crystal & symmetry & system & functional & result & observed \\
\hline
(102) Bi2Cd2Na4O surface & I4/mmm, tetragonal & - & r2SCAN+rVV10 & surface energy per unit area 0.56 J m⁻² & - \\
Sr6TeSe3S2 & C2/m, monoclinic & - & HSE06 & computed direct gap Eg^dir 2.88 eV; computed electronic band gap Eg with SOC included 2.61 eV; computed minimum vertical band gap in the presence of SOC 2.73 eV & - \\
(010) ordered GaP0.5Sb0.5 surface & Cm, monoclinic & 8.2-Å-thick slab & PBEsol & VBM depth below vacuum 4.91 eV & - \\
Sr2AsI & R-3m & - & r²SCAN & enthalpy of formation -1.70 eV/atom & - \\
Mo2LaCaO6 & Pm, monoclinic & - & r2SCAN+U & convex hull distance ΔE_hull 9 meV/atom; mass per unit volume 6.06 g/cm^3 & - \\
MgZr2Ir2 & P4/mbm & - & r²SCAN & enthalpy of formation -0.75 eV/atom & - \\
InAl2BAs4 & Amm2 & - & r²SCAN & electron band mass 0.17 m_e & - \\
ordered ZnTe0.8Se0.2 & Imm2, orthorhombic & - & r2SCAN+rVV10 & mass per unit volume 5.66 g/cm^3; decomposition energy (negative if stable) 11 meV/atom; E_coh 2.69 eV/atom & - \\
HfSrO3 & Cmcm, orthorhombic & (010) in-plane biaxial strain of +1.5% & r²SCAN & static k value 45.9 & unstrained HfSrO3 (Pnma): static permittivity 31 (ceramic, at 1 MHz) \\
V3InO9 & C2/c, monoclinic & - & r2SCAN+U & mass per unit volume 3.14 g/cm^3; decomposition energy (negative if stable) 3 meV/atom & - \\
Al3NiPt2Hf3 & P-62m, hexagonal & - & optB88-vdW & enthalpy of formation -0.93 eV/atom & - \\
Ca2Zn5Sn & Cmcm & - & r²SCAN & enthalpy of formation -0.36 eV/atom & - \\
WFeNiIr & I-4m2 & - & r2SCAN+SOC & Ir orbital magnetic moment (spin quantization axis along a) 0.012 Bohr magnetons & - \\
SnLa & Cmcm, orthorhombic & shear strain of +3% between the [100] and [010] directions & SCAN+rVV10 & computed band gap 0.00 eV & - \\
InPt2Cr & P4/mmm, tetragonal & (001) in-plane biaxial strain of -2.4% & WC & net magnetic moment μ 0.00 μB per atom & - \\
(10-11) Fe6ScGe6 surface & P6/mmm, hexagonal & - & r²SCAN & surface energy per unit area 1.46 J m⁻² & - \\